Crystal; Space group; System; Theory; Logarithmic moment ω_log of the Eliashberg spectral function at the r2SCAN level, after any spin-orbit correction [meV]; λ⟨ω²⟩ (r2SCAN, with any SOC correction) [meV²]
TiNbB4; P6/mmm; spin-orbit: if heavy; r2SCAN; 43.7; 958